compound  space group  functional  remark  result
TaVCSi  R3m  MACE-MPA-0 (machine-learned potential)  -  unit cell volume (hexagonal axes) 156.1 Å³; number of atoms in the cell 12
GeZrO3  R3m  LDA  -  cell volume V (hexagonal axes) 204.4 Å³; number of atoms in the cell 15
Y2MgN  P63/mmc  PET-OMat-S (machine-learned potential)  -  volume of the conventional unit cell (8 atoms) 177.2 Å³
LiBi  P4/mmm  r²SCAN  -  unit cell volume (2 atoms) 47.28 Å³
MnLiSb  P4/nmm  r²SCAN+rVV10  -  conventional cell volume 133.1 Å³; number of atoms in the cell 6; volume per atom 22.19 Å³
Y2CrN  R-3m  HSE12s  -  volume of the unit cell (hexagonal axes, Z = 3) 252.5 Å³
Sc2S  P-3m1  PBEsol  -  cell volume (Z = 1) 60.08 Å³
hexagonal La2O2S  P-3m1  MACE-MPA-0 (machine-learned potential)  -  cell volume 99.53 Å³; number of atoms in the cell 5
Cu2Ni2ThLa  Imm2  r²SCAN  -  unit cell volume 231.2 Å³; number of atoms in the cell 12
Zr6AlGaN2  Amm2  r²SCAN  -  unit cell volume 346.5 Å³; number of formula units Z 2
Mg2HfZr3In6  I4mm  r²SCAN  -  cell volume V 528.1 Å³; number of formula units Z 2
α-quartz silica  -  RPBE  -  unit cell volume 126.0 Å³; number of formula units Z 3; volume per atom 14.00 Å³
Ca3P2O8  C2/m  r²SCAN+D3(BJ)-ATM  -  unit-cell volume 293.0 Å³; number of atoms in the cell 26; volume per atom 11.27 Å³
MgSnN2 (magnesium tin nitride)  Pna21  r²SCAN+rVV10  -  volume of the unit cell 221.3 Å³; number of formula units Z 4
C8H10N4O5  P-1  r²SCAN+rVV10  -  unit cell volume 485.5 Å³; number of formula units Z 2
Cd2RuZr3  P4/mmm  r²SCAN-L  -  volume of the unit cell (6 atoms) 122.3 Å³
Ni4Si3  Pnma  r²SCAN  -  unit cell volume (28 atoms) 320.0 Å³
alpha-cesium lead iodide  Pm-3m  PBEsol  -  conventional cell volume (Z = 1) 243.6 Å³
Co2Cr4B  Fd-3m  PBE  -  unit cell volume 1204 Å³; number of formula units Z 16
rutile vanadium dioxide  P42/mnm  MACE-MPA-0 (machine-learned potential)  doubtful: it relaxed to a cell whose proportions differ from the given one's by over 8%  cell volume (6 atoms) 62.04 Å³
ZnNa2Ge2S6  Cc  PBEsol  -  unit cell volume (Z = 4) 1008 Å³; volume per atom 22.91 Å³
TiPtSi4  R-3m  PBEsol  -  unit cell volume (hexagonal axes, Z = 3) 283.3 Å³
Y2Mn2O7  Fd-3m  PBEsol  -  unit cell volume (Z = 8) 957.0 Å³
MoWTe4  P-6m2  rev-vdW-DF2  -  unit cell volume 152.5 Å³; number of atoms in the cell 6
PtLi  P-6m2  PBE  -  cell volume V (2 atoms) 27.99 Å³; volume per atom 13.99 Å³
Al3Nd6Sr2LiO16  P4/mmm  r²SCAN  -  conventional cell volume 343.8 Å³; number of atoms in the cell 28
In2CoSr2O6  C2/m  r²SCAN  -  cell volume V (22 atoms) 336.5 Å³
V4Ta2CN2  C2  r²SCAN  -  cell volume V (18 atoms) 207.4 Å³
InBPSb  R3m  r²SCAN  -  unit cell volume (hexagonal axes) 263.1 Å³; number of atoms in the cell 12
AlCu3  P63/mmc  MACE-MPA-0 (machine-learned potential)  -  volume of the unit cell (8 atoms) 99.91 Å³; volume per atom 12.49 Å³
Sr3Hf2O7  Cmc21  r²SCAN  -  volume of the unit cell (Z = 4) 698.9 Å³; volume per atom 14.56 Å³
bct indium  -  PET-OMat-S (machine-learned potential)  -  volume of the conventional unit cell (2 atoms) 55.04 Å³